DFT results

| Compound | Space group | Theory | Result |
|---|---|---|---|
| Na₃MoO₃F₃ | R3 | DFT-r2SCAN | unit-cell volume (hexagonal axes, 30 atoms) 393.6 Å³ |
| V₃Nb | Cmcm | PET-OMat-S (machine-learned potential) | unit-cell volume (Z = 4) 235.8 Å³; volume per atom 14.74 Å³ |
| BaBiO3 | Pm-3m | OFR2 | unit-cell volume (5 atoms) 82.90 Å³ |
| Ag5Au3Sn | Imm2 | DFT-HSE06 | unit-cell volume 327.5 Å³; number of formula units Z 2 |
| FeAl(PO4)2 | C2 | r2SCAN+U | unit-cell volume (Z = 2) 382.1 Å³; volume per atom 15.92 Å³ |
| Ga₈P₄AsNSb₂ | Cm | DFT-r2SCAN | unit-cell volume 679.7 Å³; number of formula units Z 2 |
| Co₂(OH)₃Cl | C2/m | r2SCAN+U | unit-cell volume 392.8 Å³; number of atoms in the cell 36; volume per atom 10.91 Å³ |
| 2H-WTe₂ | - | DFT (LDA) | unit-cell volume (6 atoms) 143.5 Å³ |
| Ca₂CoRh₃ | R3̄m | PET-OMat-S (machine-learned potential) | unit-cell volume (hexagonal axes, Z = 3) 313.1 Å³; volume per atom 17.39 Å³ |
| Y₂Sc₃N₅ | Immm | DFT-PBEsol | unit-cell volume 249.1 Å³; number of formula units Z 2; volume per atom 12.46 Å³ |
| Co₃Al | P4/mmm | DFT-r2SCAN | unit-cell volume 45.40 Å³; number of formula units Z 1 |
| LaY₃Ag₄O₄ | I4mm | DFT-PBEsol | unit-cell volume 443.1 Å³; number of formula units Z 2 |
| Bi₂NiO₄ | P4/ncc | DFT-HSE06 | unit-cell volume 411.9 Å³; number of formula units Z 4; volume per atom 14.71 Å³ |
| MgSnO3 | P21/m | DFT-PBEsol | unit-cell volume (10 atoms) 131.7 Å³ |
| ZnO | - | SCAN+rVV10 | unit-cell volume 46.94 Å³; number of formula units Z 2 |
| cotunnite-type PbBr₂ | - | r2SCAN+rVV10 | unit-cell volume (12 atoms) 362.4 Å³ |
| CsGaNH | P3m1 | DFT-PBEsol | unit-cell volume 64.49 Å³; number of formula units Z 1 |
| Ca2Mg5Si8O22(OH)2 | C2/m | revPBE+D3 | unit-cell volume 908.6 Å³; number of formula units Z 2; volume per atom 11.08 Å³ |
| SrCdSn₂O₆ | R3 | vdW-DF2 | unit-cell volume (hexagonal axes) 454.5 Å³; number of formula units Z 3; volume per atom 15.15 Å³ |
| ScHI₂ | P6₃/mmc | rev-vdW-DF2 | unit-cell volume 188.1 Å³; number of formula units Z 2; volume per atom 23.51 Å³ |
| TaNb₅Se₂₄I₂ | Cccm | DFT-PBEsol | unit-cell volume 3365 Å³; number of formula units Z 4; volume per atom 26.29 Å³ |
| VRuCoGa | P4mm | DFT-PBEsol | unit-cell volume 49.67 Å³; number of atoms in the cell 4; volume per atom 12.42 Å³ |
| YFe₃ | R3̄m | DFT-PBEsol | unit-cell volume (hexagonal axes) 511.6 Å³; number of atoms in the cell 36 |
| LaSiO | R3̄m | vdW-DF2 | unit-cell volume (hexagonal axes) 392.4 Å³; number of formula units Z 6 |